First-principles data

compound	space group	method	result
InVO2F4	P-1	r²SCAN+rVV10	unit cell volume 201.3 Å³; number of atoms in the cell 16; volume per atom 12.58 Å³
Sr	Im-3m	DFT-PBEsol	unit cell volume 102.3 Å³; number of atoms in the cell 2; volume per atom 51.15 Å³
Cu2Nb3Ti2	I4/mmm	DFT (r2SCAN)	unit cell volume 221.9 Å³; number of atoms in the cell 14
Ti7Nb8C16Bi	P-1	DFT-PBEsol	unit cell volume 347.8 Å³; number of formula units Z 1
AgMgSr6	I4/mmm	DFT (r2SCAN)	unit cell volume 711.2 Å³; number of formula units Z 2
CoFeB	Fmmm	DFT (r2SCAN)	unit cell volume 211.9 Å³; number of formula units Z 8; volume per atom 8.830 Å³
CoSc3	Cmcm	DFT (r2SCAN)	unit cell volume 329.1 Å³; number of atoms in the cell 16
In5N2AsSb2	Cm	HISS	unit cell volume 477.2 Å³; number of formula units Z 2